[DFT (LDA)] cubic Ti-Nb-Co compound TiNbCo₄ [F-43m, no. 216]: volume of the conventional unit cell = 280.3 Å³, number of formula units Z = 4